First-principles data

Q: What does the RPA on the bulk modulus (on r2SCAN's orbitals) give for TaNbOs8 (space group C2)?
A: The bulk modulus by the RPA is 364 GPa.

Q: What does the RPA on the bulk modulus (on r2SCAN's orbitals) give for Y4Au2O (space group I4/mmm)?
A: The bulk modulus by the RPA is 90.2 GPa.

Task: estimate the the RPA on the bulk modulus (on r2SCAN's orbitals) result for BiPtRhIrO6 (space group Cccm).
Answer: bulk modulus by the RPA 217 GPa